formula, symmetry, theory, ΔE_f [eV atom⁻¹]
CuCsS6, "P-1, no. 2", DFT (PBE), -0.33